Calculated properties

crystal & space group & functional & result \\
\hline
Li2ZrPd2As2 & R-3m & r2SCAN & ΔH_f -0.81 eV per atom \\
barium sulfite (BaSO3) & P2_1/m, No. 11 & PBE0 & calculated bandgap 6.63 eV \\